Simulation summary

* F-43m GaAs(110) on Fm-3m Mg2Si(111): r2SCAN+rVV10 with HSE06 band edges valence band offset (GaAs relative to Mg₂Si) -0.375 eV, conduction band offset (GaAs relative to Mg₂Si) 0.394 eV
* tetragonal SnO (001) deposited on orthorhombic BaTiO₃ (010): r2SCAN+rVV10 with HSE06 band edges valence band offset (SnO relative to BaTiO₃) 2.92 eV, conduction band offset (SnO relative to BaTiO₃) -0.350 eV
* I-42d AgInSe2(110) on I-42d CdSnAs2(110): r2SCAN+rVV10 (remark: not checked against measurements) valence band offset (AgInSe₂ relative to CdSnAs₂) -0.30 eV, conduction band offset (AgInSe₂ relative to CdSnAs₂) 0.04 eV
* tetragonal NiSi₃P₄ (102) deposited on cubic BN (110): r2SCAN+rVV10 with HSE06 band edges valence band offset (NiSi₃P₄ relative to BN) 2.75 eV, conduction band offset (NiSi₃P₄ relative to BN) -2.13 eV
* orthorhombic PrScO₃ (101) deposited on cubic CdS (100), coincidence cell 2: r2SCAN+rVV10 with HSE06 band edges (remark: 4f levels left out) valence band offset (PrScO₃ relative to CdS) -0.923 eV, conduction band offset (PrScO₃ relative to CdS) 3.03 eV
* InSe (0001) [P6̄m2] deposited on cubic GaAs (111)A, coincidence cell 2: r2SCAN+rVV10 with HSE06 band edges valence band offset (InSe relative to GaAs) -1.23 eV, conduction band offset (InSe relative to GaAs) -1.43 eV
* trigonal La₂O₂S (011̄1) deposited on monoclinic Ba₂Bi₂O₅ (100): r2SCAN+rVV10 with HSE06 band edges valence band offset (La₂O₂S relative to Ba₂Bi₂O₅) 0.10 eV, conduction band offset (La₂O₂S relative to Ba₂Bi₂O₅) 1.45 eV
* F-43m InP(111)B on F-43m AlSb(111)A, fit 4: r2SCAN+rVV10 with dielectric-dependent hybrid r2SCAN band edges (remark: not checked against measurements) valence band offset (InP relative to AlSb) -0.65 eV, conduction band offset (InP relative to AlSb) -0.79 eV